With r²SCAN, we obtain for Ti$_4$Pd$_2$In$_5$ (P2/m) an E above hull of 29 meV/atom, a cohesive energy (E$_{coh}$) of 3.91 eV/atom, a D(E$_F$) of 0.33 per eV per atom, an unrenormalised electronic heat capacity coefficient of 8.5 mJ/(mol K²) and a crystallographic density D$_x$ of 7.76 g/cm^3.
Calculations on YNbN$_2$ (P6$_3$/mmc) with r²SCAN yield a phonon contribution to the entropy (T = 50 K) of 2.0 J/(mol K), a phonon contribution to the entropy (T = 100 K) of 12.4 J/(mol K), a phonon contribution to the entropy (T = 200 K) of 40.8 J/(mol K), a phonon contribution to the entropy (T = 298 K) of 67.6 J/(mol K), a phonon contribution to the entropy (T = 600 K) of 127.2 J/(mol K) and a phonon contribution to the entropy (T = 1000 K) of 175.6 J/(mol K).
Calculations on a-In$_{0.73}$Si$_{0.14}$W$_{0.13}$O$_{1.765}$ with r²SCAN+rVV10 (remark: a learned potential made the glass) yield a lattice vibrational entropy at 300 K of 2.53 k_B per atom and a ZPE of 69.4 meV/atom.
With PBEsol+DMFT, we obtain for ordered FeGa$_{0.2}$Al$_{0.8}$ (P4/mmm) an electronic specific heat coefficient of 11.320 mJ/(mol K²).
With PBEsol+DMFT, we obtain for MoPt$_2$ (Immm) ([010] axis strained by -3%, remaining dimensions unchanged) an electronic specific heat coefficient of 4.560 mJ/(mol K²).
With r²SCAN, we obtain for L10 NiCu (P4/mmm) a phonon contribution to the entropy (T = 50 K) of 3.0 J/(mol K), a phonon contribution to the entropy (T = 100 K) of 15.4 J/(mol K), a phonon contribution to the entropy (T = 200 K) of 40.2 J/(mol K), a phonon contribution to the entropy (T = 298 K) of 57.8 J/(mol K), a phonon contribution to the entropy (T = 600 K) of 91.4 J/(mol K) and a phonon contribution to the entropy (T = 1000 K) of 116.6 J/(mol K).
With r²SCAN, we obtain for Sr$_2$Pt$_2$Ga (Immm) an E above hull of 32 meV/atom, a cohesive energy (E$_{coh}$) of 4.47 eV/atom, a D(E$_F$) of 0.39 per eV per atom, an unrenormalised electronic heat capacity coefficient of 4.60 mJ/(mol K²), a crystallographic density D$_x$ of 8.90 g/cm^3 and a heat of formation with spin-orbit effects included of -0.885 eV/atom.
With GGA-PBEsol, we obtain for CsCl-type YAl an average linear thermal expansion coefficient at 300 K of 12.35 ppm/°C, an overall Grueneisen parameter (T = 300 K) of 1.468, a constant-pressure heat capacity at 300 K of 47.92 J/(mol K) and a standard entropy at 298.15 K of 65.94 J/(mol K).
Measurements on FeAsO4 (phase not stated) find a standard entropy of 161.54 J/(mol K) (298 K). With r²SCAN+U, we obtain for monoclinic FeAsO$_4$ a phonon contribution to the entropy (T = 50 K) of 7.2 J/(mol K), a phonon contribution to the entropy (T = 100 K) of 27.6 J/(mol K), a phonon contribution to the entropy (T = 200 K) of 72.6 J/(mol K), a phonon contribution to the entropy (T = 298 K) of 111.6 J/(mol K), a phonon contribution to the entropy (T = 600 K) of 197.4 J/(mol K) and a phonon contribution to the entropy (T = 1000 K) of 268.8 J/(mol K).
With r²SCAN, we obtain for Ag$_4$Au$_3$In$_2$ (P$\bar{1}$) an E above hull of 36 meV/atom, a cohesive energy (E$_{coh}$) of 3.07 eV/atom, a D(E$_F$) of 0.27 per eV per atom, an unrenormalised electronic heat capacity coefficient of 5.67 mJ/(mol K²), a crystallographic density D$_x$ of 12.63 g/cm^3 and a heat of formation with spin-orbit effects included of -0.116 eV/atom.
With r²SCAN, we obtain for Gd$_6$IrO$_{12}$ (R$\bar{3}$) a molar heat capacity at constant volume at 50 K of 74 J/(mol K), a molar heat capacity at constant volume at 100 K of 177 J/(mol K), a molar heat capacity at constant volume at 200 K of 315 J/(mol K), a molar heat capacity at constant volume at 298 K of 384 J/(mol K), a molar heat capacity at constant volume at 600 K of 446 J/(mol K) and a molar heat capacity at constant volume at 1000 K of 464 J/(mol K).
With PET-OMAD-S (machine-learned potential), we obtain for Ba$_2$AlNbO$_6$ (Fm$\bar{3}$m) an average linear thermal expansion coefficient at 300 K of 9.167 ppm/°C, an overall Grueneisen parameter (T = 300 K) of 1.710, a constant-pressure heat capacity at 300 K of 202.8 J/(mol K) and a standard entropy at 298.15 K of 203.8 J/(mol K).
With r²SCAN, we obtain for Sc$_5$Pd$_2$Bi (I4/mcm) an E above hull of 35 meV/atom, a cohesive energy (E$_{coh}$) of 4.52 eV/atom, a D(E$_F$) of 0.64 per eV per atom, an unrenormalised electronic heat capacity coefficient of 12.08 mJ/(mol K²), a crystallographic density D$_x$ of 6.23 g/cm^3 and a heat of formation with spin-orbit effects included of -0.675 eV/atom.
With r²SCAN, we obtain for CaRhIn$_4$ (Pmma) an E above hull of 0.0 meV/atom, a cohesive energy (E$_{coh}$) of 3.38 eV/atom, a D(E$_F$) of 0.21 per eV per atom, an unrenormalised electronic heat capacity coefficient of 2.94 mJ/(mol K²) and a crystallographic density D$_x$ of 7.24 g/cm^3.
Calculations on Mn$_2$N (P6$_3$/mmc) (external pressure of 2 GPa) with PBEsol+DMFT yield an electronic specific heat coefficient of 9.459 mJ/(mol K²).
With r²SCAN, we obtain for Cd$_2$RhO$_4$ (Pbam) an E above hull of 32 meV/atom, a cohesive energy (E$_{coh}$) of 3.80 eV/atom, a D(E$_F$) of 0.47 per eV per atom, an unrenormalised electronic heat capacity coefficient of 7.70 mJ/(mol K²) and a crystallographic density D$_x$ of 7.73 g/cm^3.
Calculations on BaVO$_3$ (Pm$\bar{3}$m) with r²SCAN yield an E above hull of 78 meV/atom, a cohesive energy (E$_{coh}$) of 6.00 eV/atom, a D(E$_F$) of 0.30 per eV per atom, an unrenormalised electronic heat capacity coefficient of 3.50 mJ/(mol K²) and a crystallographic density D$_x$ of 6.44 g/cm^3.
Calculations on A15 Mo$_3$Sn (Pm$\bar{3}$n) with PBEsol+DMFT yield an electronic specific heat coefficient of 6.508 mJ/(mol K²).
With r²SCAN, we obtain for BaMgPdGa (R3m) an E above hull of 109 meV/atom, a cohesive energy (E$_{coh}$) of 3.17 eV/atom, a D(E$_F$) of 0.71 per eV per atom, an unrenormalised electronic heat capacity coefficient of 6.68 mJ/(mol K²) and a crystallographic density D$_x$ of 5.25 g/cm^3.
With r²SCAN+rVV10, we obtain for Ca$_2$La$_4$As$_3$N$_2$ (I4/mmm) an E above hull of 101 meV/atom, a cohesive energy (E$_{coh}$) of 5.12 eV/atom, a D(E$_F$) of 0.25 per eV per atom, an unrenormalised electronic heat capacity coefficient of 6.4 mJ/(mol K²) and a crystallographic density D$_x$ of 5.22 g/cm^3.
With PBEsol+DMFT, we obtain for CrIr$_2$Zn (P4/mmm) an electronic specific heat coefficient of 7.748 mJ/(mol K²).
With r²SCAN, we obtain for Ca$_2$PdPtSn$_4$ (Amm2) an E above hull of 5 meV/atom, a cohesive energy (E$_{coh}$) of 4.10 eV/atom, a D(E$_F$) of 0.31 per eV per atom, an unrenormalised electronic heat capacity coefficient of 5.76 mJ/(mol K²), a crystallographic density D$_x$ of 7.67 g/cm^3 and a heat of formation with spin-orbit effects included of -0.715 eV/atom.
With PBEsol+DMFT, we obtain for La$_2$Fe$_4$RhB$_4$ (Fmmm) an electronic specific heat coefficient of 61.07 mJ/(mol K²).
With r²SCAN+rVV10, we obtain for BaAgAs (P-6m2) an E above hull of 26 meV/atom, a cohesive energy (E$_{coh}$) of 3.74 eV/atom, a D(E$_F$) of 0.004 per eV per atom, an unrenormalised electronic heat capacity coefficient of 0.027 mJ/(mol K²) and a crystallographic density D$_x$ of 6.46 g/cm^3.